{"compound": "Hf2Ni2GaBi", "space_group": "I-42d", "method": "r2SCAN shifted to the HSE06 gap", "calculated optical absorption onset relative to E_g [eV]": 0.55, "threshold energy for direct absorption of 10 per micrometer [eV]": 1.42, "direct optical absorption coefficient α at λ = 589 nm [per μm]": 49, "photovoltaic efficiency limit of a 0.5 μm film from direct optical transitions [%]": 7.9}